Computed values

1. ZrPbO3 (Pnma): DFT (r2SCAN) net moment per formula unit 0.00 μB
2. CuRhF8 (Imm2): hybrid DFT (HSE06) (remark: another spin order may be lower) net moment per formula unit 2.0 μB
3. TlPt2S3 (P-3m1): DFT (r2SCAN) net moment per formula unit 0.00 μB
4. V3MgO4 (P-4m2): DFT (r2SCAN) net moment per formula unit 0.00 μB
5. Bi6NdSr (Fm-3m): r2SCAN+rVV10 (remark: 4f moments left out) net moment per formula unit 0.00 μB
6. SrGa2S4 (Cccm): DFT (r2SCAN) net moment per formula unit 0.00 μB
7. Ni2Ti4P5 (R-3m): DFT (r2SCAN) (remark: the magnetic order is undecided) net moment per formula unit 0.66 μB
8. CoNi4GaTe2 (R-3m): DFT (r2SCAN) net moment per formula unit 0.00 μB
9. VCoRhGa (F-43m): DFT (r2SCAN) net moment per formula unit 2.0 μB
10. GaCaGe (P63/mmc): r2SCAN+rVV10 net moment per formula unit 0.00 μB
11. NiO2 (P42/mnm): DFT (LDA) net moment per formula unit 0.50 μB
12. OsMnBaO6 (P-31c): DFT-PBEsol (remark: another spin order may be lower) net moment per formula unit 3.00 μB